| compound | space group | theory | remark | result |
|---|---|---|---|---|
| a-Fe69Co7P24 | - | r2SCAN | a learned potential made the glass | mass density (ρ) 7.10 g cm⁻³ |
| a-Zr80Co20 | - | r2SCAN | a learned potential made the glass | mass density (ρ) 6.87 g cm⁻³ |
| CdIn2SnAs4 | I-42m | r2SCAN | - | calculated density 5.55 g cm⁻³; decomposition energy ΔEd (compound minus competing phases) 1 meV atom⁻¹; cohesive energy per atom 2.87 eV/atom; total density of states (TDOS) at EF 0.00 per eV per atom |
| Nb2Fe3Si | P6_3/mmc | r2SCAN | - | calculated density 7.89 g cm⁻³; cohesive energy per atom 5.60 eV/atom; total density of states (TDOS) at EF 0.937 per eV per atom |
| Bi7NbSb24S48 | Cm | r2SCAN+rVV10 | - | calculated density 5.06 g cm⁻³; decomposition energy ΔEd (compound minus competing phases) 42 meV atom⁻¹; cohesive energy per atom 3.33 eV/atom; total density of states (TDOS) at EF 0.06 per eV per atom |
| Hg2GeTe4 | I-4 | r2SCAN+rVV10 | - | calculated density 7.17 g cm⁻³; decomposition energy ΔEd (compound minus competing phases) -17 meV atom⁻¹; cohesive energy per atom 2.35 eV/atom |
| Pd5Zn2P | Pbam | r2SCAN | - | calculated density 10.10 g cm⁻³; decomposition energy ΔEd (compound minus competing phases) 25 meV atom⁻¹; cohesive energy per atom 3.88 eV/atom; total density of states (TDOS) at EF 0.32 per eV per atom |
| MnWN2 | Pbcm | r2SCAN | - | calculated density 10.91 g cm⁻³; cohesive energy per atom 5.82 eV/atom |
| La6MoO12 | R-3 | r2SCAN | - | calculated density 6.13 g cm⁻³; decomposition energy ΔEd (compound minus competing phases) 8 meV atom⁻¹; cohesive energy per atom 6.77 eV/atom |
| AlTi3N2 MAX phase | - | r2SCAN | - | calculated density 4.64 g cm⁻³; decomposition energy ΔEd (compound minus competing phases) 15 meV atom⁻¹; cohesive energy per atom 6.04 eV/atom; total density of states (TDOS) at EF 0.50 per eV per atom |
| AlSn2Se5F | C2/m | r2SCAN+rVV10 | - | calculated density 5.07 g cm⁻³; decomposition energy ΔEd (compound minus competing phases) 60 meV atom⁻¹; cohesive energy per atom 3.78 eV/atom |
| tricalcium dibismuthide | R-3c | PBEsol | - | calculated density 4.724 g cm⁻³; average nearest-neighbor distance ⟨dNN⟩ 3.125 angstrom; a-axis length 8.135 angstrom; c 19.81 angstrom; mean bond length between the Ca site and its 4 nearest neighbours 3.172 angstrom |